Simulation summary

With constrained RPA (on r²SCAN's bands without spin), we obtain for rhombohedral vanadium(III) oxide an intra-atomic exchange parameter J_cRPA for the frontier d states of 0.45 eV, an energy needed to transfer an electron from one ion to another, normalized by its orbitals' broadening from hopping of 0.91, a frontier d-band interaction-to-bandwidth ratio U/W (cRPA) of 1.34 and a partially screened Coulomb interaction U of the frontier d bands (cRPA) of 3.6 eV.

With ensemble Monte Carlo (on r²SCAN's valleys corrected by HSE06), we obtain for MgZnTe2 (space group I-42d) a drop in electron drift velocity from its peak to its value at twice the peak field of 35 %, a maximum of the electron velocity–field curve of 1.29 10⁷ cm/s, a field strength at which the electron drift velocity rises to 90% of its maximum of 20 kV/cm, an electron mobility parallel to the electric field (Monte Carlo) of 690 cm2/V·s, an electron peak-velocity field of 27 kV/cm and an average electron energy at 100 kV/cm of 0.519 eV.

With DFT (r2SCAN), we obtain for Fe1 Ni2 Se4 (space group C2/m, No. 12) a ρλ product along the least favorable axis of 35.3 ×10⁻¹⁶ Ω m² and a transport spin polarisation of -48 %.

Calculations on Ca3 Mn1 O4 (space group C2/m, No. 12) with r²SCAN+U yield an average volume of calcium atoms by Bader partitioning of 11.3 Å3, an average volume of manganese atoms by Bader partitioning of 10.9 Å3 and an average volume of oxygen atoms by Bader partitioning of 14.9 Å3.